Computed values

LiNaSeO4 (I-4); r2SCAN shifted to the HSE06 gap; refractive index at long wavelengths: 1.55; electronic permittivity: 2.40; refractive index at 589 nm: 1.56; birefringence at long wavelengths: 0.011; birefringence at 589 nm: 0.011; Abbe number: 56
C13H13BrN2O5 (P21); r2SCAN+rVV10 shifted to the HSE06 gap; refractive index at long wavelengths: 1.73; electronic permittivity: 3.00; refractive index at 589 nm: 1.77; birefringence at long wavelengths: 0.167; birefringence at 589 nm: 0.181; Abbe number: 26